Calculated properties

Mo [Im-3m]
functional: MEAM (force field)
cell volume V: 31.15 Å³
number of atoms in the cell: 2

ThFe2Si [Cmcm, No. 63]
functional: r2SCAN+rVV10
conventional cell volume (Z = 4): 275.4 Å³

LaNi2Pt [R-3m, No. 166]
functional: r²SCAN
cell volume V (hexagonal axes, Z = 3): 223.0 Å³
volume per atom: 18.58 Å³

TaTiRu2Co2 [Imm2]
functional: PBEsol
conventional cell volume (12 atoms): 162.1 Å³

Sr2ZnO2Cl2 [I4/mmm, No. 139]
functional: HSEsol
cell volume V: 244.4 Å³
number of atoms in the cell: 14

Ba3NpTi2O9 [P-3m1, No. 164]
functional: r2SCAN+U
cell volume: 212.7 Å³
number of atoms in the cell: 15
volume per atom: 14.18 Å³

Pb3NBi [Pm-3m, No. 221]
functional: PBEsol
volume of the unit cell: 127.1 Å³
number of formula units Z: 1
volume per atom: 25.43 Å³

Mg3Ti4Al [P4/mmm, No. 123]
functional: MACE-MPA-0 (machine-learned potential)
remark: doubtful: it relaxed to a cell whose proportions differ from the given one's by over 8%
unit cell volume: 148.2 Å³
number of formula units Z: 1

YScGaN3 [P3m1, No. 156]
functional: PBEsol
volume of the unit cell: 69.49 Å³
number of formula units Z: 1
volume per atom: 11.58 Å³

LaAl3 [P63/mmc, No. 194]
functional: PET-OMat-S (machine-learned potential)
unit cell volume (Z = 2): 199.7 Å³

Nb3NiO8 [Cm, No. 8]
functional: r2SCAN+rVV10
cell volume V (Z = 2): 311.3 Å³

YHfAl4 [F-43m]
functional: r²SCAN
volume of the unit cell: 445.9 Å³
number of formula units Z: 4

NbWAl6 [C2/m, No. 12]
functional: PBEsol
unit cell volume: 244.7 Å³
number of formula units Z: 2

Tl3VS4 [I-43m, No. 217]
functional: r2SCAN0
conventional cell volume (Z = 2): 437.9 Å³

MAX-phase Nb2GaC
functional: WC
unit cell volume (8 atoms): 113.5 Å³
volume per atom: 14.19 Å³

Ca2Pt3Sb [R-3m, No. 166]
functional: PBEsol
volume of the unit cell (hexagonal axes): 351.3 Å³
number of formula units Z: 3

Li2FeNiO4 [I-4m2, No. 119]
functional: PET-OMat-S (machine-learned potential)
unit cell volume (16 atoms): 142.7 Å³
volume per atom: 8.916 Å³

SrSc4O6 [C2/m]
functional: r²SCAN
volume of the unit cell (44 atoms): 528.4 Å³
volume per atom: 12.01 Å³

CaLa2InS [P4/mmm, No. 123]
functional: HSE06
unit cell volume: 161.8 Å³
number of atoms in the cell: 5
volume per atom: 32.35 Å³

Rh5Zn [Cmmm]
functional: PET-OMAD-S (machine-learned potential)
conventional cell volume: 161.5 Å³
number of atoms in the cell: 12

Au2Se [Pn-3m]
functional: HSE06
unit-cell volume (Z = 2): 172.3 Å³
volume per atom: 28.71 Å³

Cr3Si-type Mo3Si
functional: PET-OMat-S (machine-learned potential)
cell volume (8 atoms): 117.9 Å³

LiReO4 [C2/m, No. 12]
functional: r²SCAN
unit cell volume (48 atoms): 654.7 Å³

Na2NbVS4 [P-6m2, No. 187]
functional: r²SCAN
cell volume (8 atoms): 137.7 Å³
volume per atom: 17.21 Å³